Fe3Ge [#71] by r2SCAN → self-consistent anisotropy field in r2SCAN 0.7 T, self-consistent magnetic hardness κ in r2SCAN 0.45, self-consistent bound on the energy product in r2SCAN 649 kJ/m³, magnetisation μ0M in r2SCAN 1.84 T